Formula  Space group  System  Functional  Remark  Result
Ru5Pt2Si2Ge2  P3m1, no. 156  at 5 GPa  r²SCAN  -  electronic density of states near the Fermi level (within about 0.4 eV) 0.706 states/eV per atom
C9H13NO2S  P21, no. 4  -  r²SCAN+rVV10  -  m_e* along a 3.7 m0; electron effective mass m_e* along the b direction 5.3 m0; effective electron mass along c* 36 m0
Ti2C  Fd-3m  dilute Si solute  r²SCAN  it replaces C; with a chemical potential of -2.26 eV for the replaced atom  solution energy E_sol (elemental solute reference) 1.08 eV
MgZn4O5  P3m1, no. 156  -  r²SCAN  -  strongest infrared line wavenumber 397 cm-1; IR intensity of the most intense mode 1605 km/mol; total IR intensity 5064 km/mol; maximum polar-mode LO frequency ω_LO 648 cm-1